First-principles data

HSE06 gives Ta3NbW2Ru2 (space group Pmm2) a calculated Eg of 0.0 eV.

PBEsol gives GeBi2Se2Te2 (space group R-3m) a volume per atom of 27 Å³/atom.

r2SCAN with HSE06 band edges gives substitutional Co on the W site in triclinic tungsten(VI) oxide (site 2i at 0.25 0.53 0.72) a number of unpaired electrons per defect of charge +2 of 3, a number of unpaired electrons per defect of charge +1 of 0.00, a number of unpaired electrons per defect of charge 0 of 1 and a number of unpaired electrons per defect of charge -3 of 0.00.

When InCl (P213) is measured, the cohesive energy is 2.95 eV per atom and the density is 4.19 g/cm³ (yellow form). r2SCAN+rVV10 predicts that yellow indium(I) chloride has an energy above the hull (EAH) of 3 meV atom⁻¹, a cohesion energy of 2.99 eV per atom and a crystallographic density Dx of 4.45 g/cm^3.

r2SCAN+rVV10 gives MgGa2S4 (space group R-3m) a root-mean-square displacement of Mg along one axis at 298 K of 0.117 Å, a root-mean-square displacement of Ga along one axis at 298 K of 0.102 Å and a root-mean-square displacement of S along one axis at 298 K of 0.105 Å.

r2SCAN+rVV10 predicts that R-3m RbTmO2(0001) on P63/mmc WSe2(0001) has an interface separation energy of 0.292 J/m^2, a smallest cross-interface atomic separation of 3.79 Å and an interfacial dipole energy of -2.63 eV.

r2SCAN+rVV10 with HSE06 band edges predicts that Fm-3m InTe(100) on Pa-3 MgTe2(100) (remark: this method failed a lab check: a barrier's change between two metals on one substrate) has a barrier height ΦBn of 0.90 eV and a barrier height ΦBp of 0.85 eV.

r2SCAN shifted to the HSE06 gap predicts that K4OF2 (space group Pbam) has a static index of refraction (electronic only) of 1.53, a clamped-ion dielectric permittivity ε(∞) of 2.34, a n(589 nm) of 1.56, a long-wavelength birefringence of 0.022, a birefringence at a wavelength of 589 nm of 0.029 and an Abbe number Vd of 21.

rVV10 gives Hf2PtSe4Te2 (space group P3m1) a crystallographic density Dx of 7.784 g/cm^3, an average nearest-neighbor distance of 2.709 Å, a lattice parameter a of 3.874 Å, a c lattice constant of 18.43 Å and an avg. NN distance at the Pt site (6 neighbors) of 2.642 Å.

HSE06 gives Pb3EuI8 (space group R-3m) a calculated minimum direct energy gap of 2.20 eV.

HSE06 gives NaMnVO4 (space group Cmcm) a calculated minimum direct energy gap of 3.82 eV.

r2SCAN+rVV10 with HSE06 band edges gives rhombohedral InF3 (01-12)/cubic AlP (110) a valence band offset of the film with respect to the substrate of -4.75 eV and a conduction band offset of the film with respect to the substrate of -0.578 eV.

r²SCAN predicts that Zr2Ir3PtSi4 (space group P-4m2) has an interband contribution to ε2 at 0.5 eV of 36, an interband contribution to ε2 at 0.75 eV of 26, an interband contribution to ε2 at 1 eV of 22, an interband contribution to ε2 at 1.25 eV of 23, an interband contribution to ε2 at 1.5 eV of 28 and an interband contribution to ε2 at 2 eV of 19.

r2SCAN+rVV10 predicts that CrSbS4 (space group C2/m) has an electron effective mass me* along the b direction of 0.99 m₀, an electron effective mass at 6° from the normal to the ab plane of 1.9 m₀ and an electron effective mass me* at 6° from a of 4.6 m₀.

HSEsol predicts that V2MoAu (space group P4/mmm) (on the lattice of Ti2MoAu) has a mean density of states in a window of roughly ±0.2 eV centred on EF of 0.856 states/eV per atom and a mean carrier speed at the Fermi energy of 3.228 10⁵ m/s.

r2SCAN+rVV10 gives C2H4K2N2O5 (space group P21/c) a formation energy of -0.9 eV per atom.